Sr2NiRh (Amm2) by r²SCAN → formation energy relative to the convex hull 43 meV per atom, cohesive energy (E_coh) 3.57 eV atom⁻¹, Fermi-level density of states 0.43 per eV per atom, Sommerfeld parameter γ from the bare DOS at EF 4.08 mJ/(mol K²), mass per unit volume 5.27 g/cm^3
ScRuZn (Imma) by r²SCAN → formation energy relative to the convex hull 51 meV per atom, cohesive energy (E_coh) 4.36 eV atom⁻¹, Fermi-level density of states 0.73 per eV per atom, Sommerfeld parameter γ from the bare DOS at EF 5.16 mJ/(mol K²), mass per unit volume 7.26 g/cm^3
DyCo3P2 (Pmmn) by r²SCAN → formation energy relative to the convex hull 3 meV per atom, Fermi-level density of states 0.43 per eV per atom, Sommerfeld parameter γ from the bare DOS at EF 6.06 mJ/(mol K²), mass per unit volume 8.62 g/cm^3, net magnetic moment excluding 4f moments 1.12 μB per formula unit
LaBiSe (I4/mmm) by r²SCAN+rVV10 → cohesive energy (E_coh) 4.82 eV atom⁻¹, Fermi-level density of states 0.09 per eV per atom, Sommerfeld parameter γ from the bare DOS at EF 0.60 mJ/(mol K²), mass per unit volume 8.05 g/cm^3, E_form (SOC) -1.656 eV atom⁻¹
GeTeSe (I212121) by r²SCAN+rVV10, harmonic, at constant volume → lattice specific heat at 298 K in the harmonic approximation (r2SCAN) 71.1 J/(mol K)
Y5NiSe4 (I4/m) by r²SCAN → formation energy relative to the convex hull 33 meV per atom, cohesive energy (E_coh) 5.25 eV atom⁻¹, Fermi-level density of states 0.52 per eV per atom, Sommerfeld parameter γ from the bare DOS at EF 12.2 mJ/(mol K²), mass per unit volume 5.68 g/cm^3
matlockite PbClF by r²SCAN → molar heat capacity at constant volume at 50 K 30.3 J/(mol K), molar heat capacity at constant volume at 100 K 53.4 J/(mol K), molar heat capacity at constant volume at 200 K 67.8 J/(mol K), molar heat capacity at constant volume at 298 K 71.4 J/(mol K), molar heat capacity at constant volume at 600 K 74.1 J/(mol K), molar heat capacity at constant volume at 1000 K 74.4 J/(mol K)
SrCaPd4Ge2 (P-6m2) by r²SCAN → formation energy relative to the convex hull 66 meV per atom, cohesive energy (E_coh) 4.20 eV atom⁻¹, Fermi-level density of states 0.48 per eV per atom, Sommerfeld parameter γ from the bare DOS at EF 9.12 mJ/(mol K²), mass per unit volume 7.02 g/cm^3
Cu2WTe4 (P-42m) by r²SCAN+rVV10 → vibrational contribution to the entropy at 50 K 52.5 J/(mol K), vibrational contribution to the entropy at 100 K 122.5 J/(mol K), vibrational contribution to the entropy at 200 K 224.0 J/(mol K), vibrational contribution to the entropy at 298 K 289.1 J/(mol K), vibrational contribution to the entropy at 600 K 408.8 J/(mol K), vibrational contribution to the entropy at 1000 K 497.0 J/(mol K)
Ti2RuSi2 (Immm), under biaxial strain of -0.8% in the (001) plane by PBEsol+DMFT → electronic heat capacity coefficient 8.180 mJ/(mol K²)
TiIr4Al5 (P4/mmm) by PBEsol+DMFT → electronic heat capacity coefficient 8.90 mJ/(mol K²)
Ba2FeSbO6 (Fm-3m) by r²SCAN+U → vibrational contribution to the entropy at 50 K 13 J/(mol K), vibrational contribution to the entropy at 100 K 56 J/(mol K), vibrational contribution to the entropy at 200 K 149 J/(mol K), vibrational contribution to the entropy at 298 K 224 J/(mol K), vibrational contribution to the entropy at 600 K 380 J/(mol K), vibrational contribution to the entropy at 1000 K 503 J/(mol K)